Computed values

A neutral Va<sub>Te</sub> center (next to 3 Be and 1 Hg) in trigonal Be<sub>3</sub>HgZn<sub>2</sub>Te<sub>6</sub> (P3m1) (relative to the pure elements, supercell of 36 atoms) was studied in SevenNet-l3i5 (machine-learned potential) (remark: doubtful: a label or description may not fit the structure that was computed), where its defect formation energy equals 1.56 eV.
A neutral Va<sub>Ir</sub> center in tetragonal Sc<sub>2</sub>VIr<sub>5</sub>B<sub>2</sub> (P4/mbm) (2c position, (x, y, z) = (0, 0.5, 0.5), iridium-rich environment) was studied in r2SCAN, where its defect formation energy equals 1.66 eV.
A neutral Al vacancy in Al2SSe2 (I41md) (30-atom cell, from the pure elements) was studied in rev-vdW-DF2 (remark: doubtful: it includes the strain energy of another functional's geometry), where its defect formation energy equals 3.60 eV.
Within r2SCAN, a neutral Va<sub>Nb</sub> center in monoclinic copper niobate (P2<sub>1</sub>/c) (Wyckoff position 4e at (0.27, 0.16, 0.65), Nb-rich limit) is found to have a defect formation energy of 12.82 eV.
Within PBEsol, a neutral O interstitial in Y2VAsO8 (I-4m2) (36-atom cell, from the pure elements) is found to have a defect formation energy of 1.19 eV.
Within GAM, a neutral Va<sub>Pd</sub> center (site 5 of 7) in orthorhombic Pd<sub>13</sub>In<sub>3</sub> (Amm2) (32-atom host supercell, Pd-rich regime) (remark: doubtful: it includes the strain energy of another functional's geometry) is found to have a defect formation energy of 1.31 eV.
A neutral Va<sub>Ca</sub> center in orthorhombic CaV<sub>4</sub>O<sub>10</sub> (Pmm2) (μ_Ca at the Ca-rich limit) was studied in r²SCAN+U, where its defect formation energy equals 6.14 eV.
A neutral Ca vacancy (site 2 of 2) in SrCa4S5 (C2/m) (30-atom cell, from the pure elements) was studied in BLYP (remark: doubtful: it includes the strain energy of another functional's geometry), where its defect formation energy equals 7.27 eV.
Within HSE06, a neutral Va<sub>Sc</sub> center (site 3 of 3) in monoclinic Sc<sub>8</sub>C<sub>5</sub> (C2/m) (26-atom host supercell, Sc-rich regime) (remark: doubtful: it includes the strain energy of another functional's geometry) is found to have a defect formation energy of 4.57 eV.
A neutral Va<sub>Sn</sub> center in orthorhombic Pd<sub>8</sub>InSn<sub>2</sub> (Immm) (relative to the pure elements, supercell of 33 atoms) was studied in PBEsol, where its defect formation energy equals 3.72 eV.
Within r²SCAN+SOC, a neutral Mg<sub>Pd</sub> center in tetragonal Mg<sub>5</sub>Pd (P4/mmm) (24-atom host supercell, Pd-rich regime) (remark: doubtful: it includes the strain energy of another functional's geometry) is found to have a defect formation energy of 2.12 eV.
A neutral Va<sub>V</sub> center in orthorhombic vanadium dioxide (Pmma) (Wyckoff 2f, x = 0.25, y = 0.5, z = 0.73, vanadium-rich growth conditions) was studied in r²SCAN+U, where its defect formation energy equals 5.98 eV.
A neutral Te<sub>Sb</sub> center in tetragonal Ba<sub>4</sub>SbTe<sub>2</sub>Br (I4/mmm) (relative to the pure elements, supercell of 40 atoms) was studied in PBEsol (remark: doubtful), where its defect formation energy equals -1.24 eV.
Within r2SCAN, a neutral Va<sub>Ga</sub> center in hexagonal YGa<sub>2</sub> (P6/mmm) (μ_Ga at the Ga-rich limit) is found to have a defect formation energy of 1.97 eV.
A neutral Va<sub>Co</sub> center (site 4 of 7) in orthorhombic Ir<sub>5</sub>Co<sub>7</sub> (Pmm2) (48-atom host supercell, Ir-rich regime) was studied in SevenNet-l3i5 (machine-learned potential), where its defect formation energy equals 1.50 eV.
A neutral B<sub>i</sub> center in tetragonal TiCuAl<sub>6</sub> (P4/mmm) (relative to the pure elements, supercell of 32 atoms) was studied in HSE06 (remark: doubtful: it includes the strain energy of another functional's geometry), where its defect formation energy equals 0.77 eV.